Simulation summary

At the HSE06 level, a V_{Al} center in ordered In₀.₅Al₀.₅Sb (space group I4̄2d, tetragonal) (remark: further charges may be stable) shows a (+/-) level relative to the valence band maximum of 0.40 eV, a (+/-) level's depth below the conduction band minimum of 0.93 eV, a (-/2-) level's depth below the conduction band minimum of 0.78 eV, a (2-/3-) level relative to the valence band maximum of 0.89 eV and a (2-/3-) level's depth below the conduction band minimum of 0.44 eV.
According to HSE06 with spin–orbit coupling, BaNiN3 (space group C2/m) has a n_i(900 K) of 3.3e+16 cm^-3.
According to Boltzmann equation in r²SCAN, BaZnTe2O7 (space group Ama2) has an off-diagonal fraction κ_OD/κ_L at 300 K (BTE, r2SCAN) of 10.95 %, a ratio of maximum to minimum directional lattice thermal conductivity at 300 K from the Boltzmann transport equation with the r2SCAN functional of 2.64, a minimum over directions of the r2SCAN lattice thermal conductivity (LTC) at 300 K of 1.73 W m-1 K-1, an average frequency-normalised phonon linewidth at 300 K (Boltzmann transport, r2SCAN) of 2.50 % and a lattice thermal conductivity (κ_xx + κ_yy + κ_zz)/3 at 300 K (r2SCAN, BTE) of 3.22 W m-1 K-1.
At the PBEsol level, BaTaN2 (space group P4/nmm) shows a theoretical density of 8.60 g cm⁻³, an E_compound − E_competing phases of 121 meV/atom and a Fermi-level density of states of 0.57 per eV per atom.
At the r2SCAN level, Sc4NiAl12 (space group Im-3m) shows an unscreened plasma frequency of 3.04 eV, a root-mean-square Fermi velocity of 4.10 ×10⁵ m/s and a product of electrical resistivity ρ and carrier mean free path λ of 23.9 ×10⁻¹⁶ Ω m².
According to r²SCAN+U, Tl2CrF5 (space group P4/mmm) has a formation energy relative to the convex hull of 14 meV/atom, a theoretical density of 6.14 g cm⁻³ and a formation energy with SOC of -2.472 eV/atom.
According to HSE06, TcCs₂Br₅Cl (space group I4mm, tetragonal) has a calculated lowest direct bandgap of 2.78 eV.
According to r2SCAN, CsSb2F7 (space group C2/c) has a B/G of 2.32, a v_l of 2.27 km/s, a transverse wave speed c_T of 1.19 km/s, a Debye sound velocity v_D of 1.33 km/s, a Θ_D of 149 K and a minimum lattice thermal conductivity of 0.37 W m-1 K-1.
At the r2SCAN level, CaMn6Ge6 (space group P6/mmm) shows an abs(C_Q) for Mn of 37.9 MHz and a highest nuclear quadrupole resonance frequency of manganese of 10.7 MHz.
At the r2SCAN level, ScMnRbS₃ (space group Cmcm, orthorhombic) shows a calculated band gap of 1.73 eV.
According to r2SCAN, Cs5AmO6 (space group C2/m) has an enthalpy of formation of -1.79 eV/atom.
At the r2SCAN level, Bi₂YbO₄Br (space group P4/mmm, tetragonal) shows a net magnetization of 0.00 Bohr magnetons per atom.
According to r2SCAN, LaSc2Pd4Al (space group R-3m) has a ρλ figure of merit along the worst transport axis of 21.8 ×10⁻¹⁶ Ω m².
According to r²SCAN+rVV10 with HSE06 band edges, a P_{Se} center in SnCsSe₃ (space group P1̄, triclinic) (crystallographic site 2i, (x, y, z) = (0.19, 0.62, 0.61)) has an emission FWHM at 300 K for hole capture in charge state -1 of 0.34 eV.
According to r2SCAN, CaSrSi₃ (space group Cmcm, orthorhombic) has an enthalpy of formation of -0.48 eV/atom.
At the r2SCAN level, GaNi₉Nb₂ (space group P4/mmm, tetragonal) shows a calculated band gap of 0.00 eV.
According to r2SCAN, ZrEuS₃ (space group Pnma, orthorhombic) has a formation energy relative to the convex hull of 0.0 meV/atom, an atomisation energy per atom of 5.44 eV/atom and a theoretical density of 4.91 g cm⁻³.
At the r²SCAN+rVV10 with HSE06 band edges level, TeO₂(100) [P4₁2₁2] with a SrO(100) [Fm3̄m] overlayer shows a valence band offset of SrO with respect to TeO₂ of 0.172 eV and a conduction band offset of SrO with respect to TeO₂ of 0.821 eV.
According to r2SCAN, Y2AuGa3 (space group Fmmm) has an interband contribution to ε_2 at 0.5 eV of 67, an interband contribution to ε_2 at 0.75 eV of 29, an interband contribution to ε_2 at 1 eV of 16, an interband contribution to ε_2 at 1.25 eV of 15, an interband contribution to ε_2 at 1.5 eV of 22 and an interband contribution to ε_2 at 2 eV of 16.
At the r2SCAN level, ZnIrNi₂ (space group Cm, monoclinic) shows a net magnetization of 0.00 Bohr magnetons per atom.
According to r2SCAN, Al₂Pt₄MgY (space group R3̄m, rhombohedral) has an unscreened free-carrier plasma energy ħω_p of 5.15 eV, a minimum unscreened plasma energy over polarizations of 3.76 eV, a position of the lowest plasmon resonance of 17.05 eV, a localized surface plasmon resonance quality factor −ε_1/ε_2 at 633 nm of 0.69, a fraction of incident sunlight absorbed by an opaque specimen of 32 % and a daylight transmittance of a 10 nm film of 26 %.
At the r2SCAN level, Zn₃Sr₂ (space group Cmce, orthorhombic) shows an unscreened plasma frequency of 3.43 eV, a root-mean-square Fermi velocity of 4.59 ×10⁵ m/s, a product of electrical resistivity ρ and carrier mean free path λ of 21.0 ×10⁻¹⁶ Ω m², a lowest Drude plasma frequency of 2.57 eV, a max. plasma freq. of 4.19 eV and a resistivity scaling figure of merit ρλ for the best axis of 16.3 ×10⁻¹⁶ Ω m².
Experiment gives LiCoO2 (R-3m) a density of 5.1 g/cm³. According to r2SCAN, lithium cobalt dioxide (space group Pnma, orthorhombic) has a theoretical density of 5.31 g cm⁻³, an E_compound − E_competing phases of 55 meV/atom and an atomisation energy per atom of 4.69 eV/atom.
At the r2SCAN level, NiZrSi (space group P2₁/m, monoclinic) shows an unscreened plasma frequency of 1.55 eV, a root-mean-square Fermi velocity of 2.04 ×10⁵ m/s, a product of electrical resistivity ρ and carrier mean free path λ of 44.6 ×10⁻¹⁶ Ω m², a lowest Drude plasma frequency of 1.07 eV, a max. plasma freq. of 2.06 eV and a resistivity scaling figure of merit ρλ for the best axis of 27.8 ×10⁻¹⁶ Ω m².
According to r2SCAN, PtNi₂Fe₅ (space group I4/mmm, tetragonal) has a Ni spin moment magnitude (with SOC) of 0.80 μ_B, a Pt spin moment magnitude (with SOC) of 0.45 μ_B and a net spin magnetic moment including spin–orbit interaction of 16.39 μB per formula unit.
According to r2SCAN, Sr2YTaO6 (space group P21/c) has a G-modulus of 80 GPa and a Young's modulus E of 203 GPa.
At the r2SCAN level, KGe₃TaO₉ (space group P6̄c2, hexagonal) shows an incompressibility of 70 GPa.
According to r2SCAN, Sn₃GaPd₄Sr₂ (space group P4̄m2, tetragonal) has a ρλ figure of merit along the worst transport axis of 27.0 ×10⁻¹⁶ Ω m².
According to the study of adsorption in HSE06+D4 (starting from r²SCAN+rVV10's structures), a (1 0 0)-oriented surface of ordered InAs₀.₇₅P₀.₂₅ (space group P4̄3m, cubic) has a ΔE_ads of O (HSE06-D4) of 0.49 eV, a ΔE_ads of S (HSE06-D4) of -0.96 eV and an oxygen adsorption energy minus sulfur adsorption energy using HSE06 with the D4 dispersion correction of 1.455 eV.
At the PBEsol+DMFT at 600 K, paramagnetic level, FeCu₆O₈ (space group Fm3̄m, cubic) (double counting: following, kelvin: 600) shows a band gap of the paramagnetic state from DMFT of 0.0 eV, a largest long-time local moment (z component, paramagnetic DMFT) of 4.80 μ_B and a maximum instantaneous local moment along a single axis (DMFT) of 4.80 μ_B.
According to r2SCAN, the (001) surface of La4Pd10In21 (space group C2/m) (ending in half a plane of In over In) has a mean tensile surface stress (τ_11 + τ_22)/2 of 1.1 N/m.
At the r2SCAN level, Ga₂Ba₃Si₄ (space group C2/m, monoclinic) shows an unscreened plasma frequency of 3.31 eV, a root-mean-square Fermi velocity of 5.44 ×10⁵ m/s, a product of electrical resistivity ρ and carrier mean free path λ of 25.3 ×10⁻¹⁶ Ω m², a lowest Drude plasma frequency of 1.87 eV, a max. plasma freq. of 4.28 eV and a resistivity scaling figure of merit ρλ for the best axis of 15.6 ×10⁻¹⁶ Ω m².